Simulation summary

Formula; Space group; Functional; Elastic stiffness coefficient c33 [GPa]; Elastic stiffness coefficient c44 [GPa]; Poisson's ratio from the Hill-averaged bulk and shear moduli; Polycrystalline longitudinal elastic wave velocity vl [km/s]; Shear sound speed (polycrystalline) [km/s]; θD^el [K]
Sc2CH2; P-3m1; rVV10; 203.6; 81.28; 0.207; 8.546; 5.196; 770.8